wurtsalt ZnZrN₂ (P3m1, #156), Zn antisite on the N site (ZnN), site 1c at 2/3 1/3 0.19; r2SCAN with HSE06 band edges; (-/0) acceptor level above the valence band 2.46 eV; (-/0) acceptor level below the conduction band 0.74 eV; (2-/-) double acceptor level above the valence band 2.60 eV; (2-/-) double acceptor level below the conduction band 0.60 eV
KTcH₂Br₈ (P-1, #2); r2SCAN+rVV10 shifted to the HSE06 gap; theoretical excess of the optical onset over the energy gap 0.02 eV; direct absorption edge (α = 10 μm⁻¹) 2.54 eV; direct optical absorption coefficient α at λ = 589 nm 1.8 per μm; ideal solar cell efficiency for a 0.5 μm thick absorber with direct absorption only 28.1 %
Ca₂ZnSb₂ (Cmc2₁, #36); HSE06 with spin–orbit coupling; undoped conductivity σ along lattice vector a divided by scattering time τ at 300 K 0.00012 ×10¹⁸ per Ω m s; undoped conductivity σ along lattice vector a divided by scattering time τ at 600 K 0.042 ×10¹⁸ per Ω m s; undoped conductivity σ along lattice vector a divided by scattering time τ at 900 K 0.40 ×10¹⁸ per Ω m s; conductivity-to-relaxation-time ratio (undoped, b direction, 900 K) 0.13 ×10¹⁸ per Ω m s
Nb₂Ni₃Co (R-3m, #166); LDA; theoretical band gap 0.0 eV